Calculated properties

Task: estimate the DD-r2SCANH with spin-orbit coupling result for GaAsHI (space group P3m1).
Answer: DD-r2SCANH minimum direct gap minus fundamental gap 0.00 eV

Q: What does HSE06+SOC give for hole transport in barium trisulfide (space group P$\bar{4}$2$_1$m)?
A: The thermopower at 900 K for a doping level of 1e+18 cm⁻³ is 778 μV K⁻¹, the thermopower at 900 K for a doping level of 1e+19 cm⁻³ is 580 μV K⁻¹, the thermopower at 900 K for a doping level of 1e+20 cm⁻³ is 384 μV K⁻¹ and the thermopower at 900 K for a doping level of 1e+21 cm⁻³ is 198 μV K⁻¹.

Q: What does r2SCAN+rVV10 give for R3c BiFeO$_3$ (11$\bar{2}$0) covered by Pnma CaZrO$_3$ (100)?
A: The minimum interfacial distance is 2.00 Å.

Q: What does G₀W₀@r2SCAN (with r2SCAN's spin-orbit coupling added) give for In$_2$BaSb$_4$ (space group Pnma)?
A: The calculated direct bandgap E$_g$,dir (G0W0 with SOC) is 0.59 eV and the calculated offset of the smallest direct gap above the band gap in G0W0 with SOC is 0.06 eV.